Calculated properties

* Ba$_{4}$O$_{3}$ in R$\bar{3}$m: r²SCAN DOS near E$_{F}$ (about ±0.2 eV) 0.363 states/eV per atom
* zinc-blende cadmium sulphide, tungsten at an interstitial site (W$_{\mathrm{i}}$): r2SCAN with HSE06 band edges (remark: further charges may be stable) (+4/+3) thermodynamic transition level above the valence band edge 0.89 eV, (+4/+3) thermodynamic transition level below the conduction band edge 1.22 eV, (+2/+1) thermodynamic transition level above the valence band edge 1.61 eV, (+2/+1) thermodynamic transition level below the conduction band edge 0.50 eV
* 6H-perovskite Ba$_{3}$CaIr$_{2}$O$_{9}$ in P6$_{3}$/mmc: r²SCAN density 7.42 g/cm^3, energy relative to the most stable decomposition products 8 meV/atom, cohesion energy 5.40 eV atom⁻¹, density of states at the Fermi level 0.22 per eV per atom
* Y$_{4}$AgIn in P4/mmm: r²SCAN L* (CIELAB colour) 75, color coordinate a* 0.00, CIE 1976 b* coordinate -3, C*$_{ab}$ 3
* Mg$_{3}$Si$_{6}$P$_{8}$ in P4$_{3}$32, hydrogen at an interstitial site (H$_{\mathrm{i}}$): DD-RSH-CAM (+1/−1) thermodynamic transition level above the valence band edge 1.96 eV, (+1/−1) thermodynamic transition level below the conduction band edge 0.88 eV
* MgNi$_{4}$Pt in F$\bar{4}$3m: r2SCAN, with independent particles 365 nm k value of the film 3.15, real part of the film's complex refractive index at 365 nm 1.77
* NdCd(100)/SrTiN$_{2}$(001): r2SCAN+rVV10 (remark: this method failed a lab check: work of separation) W$_{sep}$ 1.81 J m⁻²
* Ba$_{3}$MgRu$_{2}$O$_{9}$ in P6$_{3}$/mmc: r²SCAN linear strain along a (%) per 1% increase in volume 0.34, percent change in lattice parameter c per 1% change in volume 0.33
* Ta4Ir5Sb5 in I-4, holes: r2SCAN with spin–orbit coupling (remark: The undoped crystal's own electrons and holes change the coefficient by 10 μV/K or more up to 10¹⁸ per cm³ at 900 K, and the second set's often at heavier doping and lower temperature too. Those values hang on the gap, and on giving electrons and holes the same relaxation time. HSE06 gives these bands a gap of 1.53 eV) S at carrier concentration 1e+18 cm⁻³ and T = 900 K 456 uV/K, S at carrier concentration 1e+19 cm⁻³ and T = 900 K 552 uV/K, S at carrier concentration 1e+20 cm⁻³ and T = 900 K 358 uV/K, S at carrier concentration 1e+21 cm⁻³ and T = 900 K 169 uV/K
* La3SbS6 in Cmc21, electrons: r2SCAN with spin–orbit coupling S at carrier concentration 1e+18 cm⁻³ and T = 900 K -699 uV/K, S at carrier concentration 1e+19 cm⁻³ and T = 900 K -502 uV/K
* NiMnI$_{4}$ in R$\bar{3}$m: r2SCAN+U+rVV10 electron eff. mass (ab plane) 1.7 m_0, effective mass of electrons along the crystallographic c axis 23 m_0
* cubic perovskite strontium ferrate(IV) in Pm$\bar{3}$m, uniaxially strained by +1.5% along [001]: PBEsol+DMFT largest screened d-shell local moment in the paramagnetic phase 3.711 Bohr magnetons, maximum short-time (τ = 0) d-shell moment 3.878 Bohr magnetons
* Sr$_{7}$Ni$_{2}$Pd$_{15}$ in P$\bar{3}$m1: r²SCAN (remark: the magnetic order is undecided) largest site-resolved magnetic moment 0.81 Bohr magnetons, μ$_{0M}$ 0.00 T, spin polarization ratio at the Fermi energy (absolute value) 0.00 %, min(E$_{non}$-FM) − E$_{FM}$ -3 meV per magnetic atom
* BaTiO3 in C2221: r²SCAN electron effective mass m* 0.93 m_0 [measured: BaTiO3 (P4mm): electron mass 6.5 m_e]
* UOIBr in Pc: r2SCAN+rVV10 overall nucleus-to-nucleus thickness of the 2D sheet 4.39 Å, lattice strain on going from bulk to free-standing monolayer 0.0 %, interlayer spacing in the crystal 7.66 Å, minimum interatomic separation between neighbouring layers 3.96 Å
* Cs$_{2}$KCrBr$_{6}$ in Fm$\bar{3}$m: r2SCAN+U+rVV10 separation of the two highest valence bands in the VBM spin channel 0.00 eV